Simulation summary

## BiUTiO<sub>6</sub> (P-31c)
r2SCAN+U results
shortest Ti–O distance: 1.98 Å
shortest U–O distance: 2.15 Å
shortest Bi–O distance: 2.39 Å

## (001)-oriented Ag<sub>2</sub>HgCl<sub>4</sub> surface (Cmmm)
r2SCAN+rVV10 results
surface ionization potential (IP): 6.20 eV

## ordered LaCu<sub>2</sub>Zn<sub>0.5</sub>Hg<sub>1.5</sub> (C222)
PET-OMat-S (machine-learned potential) results
arithmetic mean of the Voigt and Reuss shear moduli: 16.38 GPa
Young's modulus (Voigt–Reuss–Hill average): 45.66 GPa
maximum zone-centre phonon frequency ω<sub>max</sub> of the modelled cell: 212.9 cm-1
mixing energy relative to LaCu<sub>2</sub>Zn<sub>2</sub> and LaCu<sub>2</sub>Hg<sub>2</sub> in the I4/mmm structure: 1.278 meV per atom
isotropic Poisson ratio (VRH): 0.393
longitudinal wave velocity of the polycrystalline aggregate: 3.121 km s⁻¹

## Er<sub>2</sub>Cu(SO<sub>4</sub>)<sub>2</sub>(TeO<sub>3</sub>)<sub>2</sub> (P-1)
r2SCAN results
remark: 4f levels left out
convex hull distance ΔE<sub>hull</sub>: 0.0 meV per atom
density: 5.69 g/cm³
net magnetisation without the 4f contribution: 0.00 μB per formula unit
energy of formation including the spin-orbit interaction: -1.991 eV per atom